According to r2SCAN+rVV10, trigonal chromium diselenide [P3̄m1, no. 164] (non-spin-polarized) has a volume of 19.0 Å^3/atom.

According to DFT (PBEsol), tetragonal LiClF [I4/mmm, no. 139] has a formation energy from the elements of -1.81 eV atom⁻¹.